DFT results

r2SCAN shifted to the HSE06 gap gives CaEu$_2$B$_{10}$O$_{19}$ (C2) a calculated absorption onset energy minus bandgap of 0.00 eV, a direct-transition absorption onset at α = 10 × 10⁴ cm⁻¹ of 2.53 eV, a direct absorption coefficient at 589 nm of 0.00 per μm and an ideal solar conversion efficiency of a 0.5 micron thick PV cell without phonon-assisted absorption of 12.6 %.

DFT (r2SCAN) predicts that BaPd$_2$InGa (P4/nmm) has a lightness (L*) of 84, a redness (a*) of -1, a b* of 17 and a chroma C* of 17.

hybrid DFT (HSE06) predicts that Ni$_3$Pd$_3$Cd$_2$ (P$\bar{6}$m2) ((1,1) superlattice) has a magnetic moment of 0.38 Bohr magnetons per atom.

DFT (r2SCAN) predicts that Rb2TeF8 (Imm2) has an E$_{form}$ of -2.47 eV/atom.

r2SCAN+SOC gives Rb2PbZnO4 (I-4) a hole-band spin splitting of 0.00 meV, a valence-band spin-splitting coefficient α of 0.05 eV Å and a SOC-induced conduction-band spin splitting of 0.00 meV.

DFT (r2SCAN) predicts that Fe$_5$Ni$_2$ (C2/m) has a calculated energy band gap of 0.00 eV.

DFT (r2SCAN) predicts that the Cu$_6$Zn$_3$As$_4$S$_{12}$(10$\bar{1}$1) surface (R3) (top layer Zn, then As (out of AsS), S (out of ZnS) and AsS, from the bulk band edges) has a surface ionization energy of 4.75 eV.

r2SCAN with HSE06 band edges gives a CoGa$_3$/CdS (0001) stack (remark: this method failed its lab check) an n-SBH of 0.11 eV and a p-SBH of 2.05 eV.